Computed values

r2SCAN gives Pb$_{2}$Cd$_{3}$SnS$_{6}$ [#156] an average volume per atom of 23.0 Å3/atom.
r2SCAN gives La$_{2}$RhPt$_{4}$Ga$_{3}$ [#115] a calculated band gap including spin-orbit coupling of 0.00 eV.